Calculated properties

Ba₄ScNb₃O₁₂ (Im3̄m) by r2SCAN => CIELAB lightness L* 31, a* coordinate in CIELAB color space -7, yellowness (b*) -14, CIELAB chroma 16
AgPd2Se4 (Fd-3m) by r2SCAN => CIELAB lightness L* 76, a* coordinate in CIELAB color space 4, yellowness (b*) -2, CIELAB chroma 5
Mg4NiZn3 (P4/mmm) by r2SCAN => CIELAB lightness L* 91, a* coordinate in CIELAB color space 0.00, yellowness (b*) 2, CIELAB chroma 2
ScCu8 (I4/mmm) by r2SCAN => CIELAB lightness L* 78, a* coordinate in CIELAB color space 9, yellowness (b*) 6, CIELAB chroma 11
Y₂NiIr (Amm2) by r2SCAN => CIELAB lightness L* 81, a* coordinate in CIELAB color space 0.00, yellowness (b*) 2, CIELAB chroma 2
Pd₂PtCu₅ (I4/mmm) by r2SCAN => CIELAB lightness L* 83, a* coordinate in CIELAB color space 1, yellowness (b*) 5, CIELAB chroma 5
MgAu14Zn (P4/mmm) by r2SCAN => CIELAB lightness L* 86, a* coordinate in CIELAB color space 12, yellowness (b*) 24, CIELAB chroma 27
CuInSn (F4̄3m) by r2SCAN => CIELAB lightness L* 92, a* coordinate in CIELAB color space -1, yellowness (b*) 1, CIELAB chroma 1